Simulation summary

PdTi [P4/mmm, tetragonal] by r2SCAN meta-GGA -> mean Bader charge (Ti) 1.26 e, mean Bader charge (Pd) -1.26 e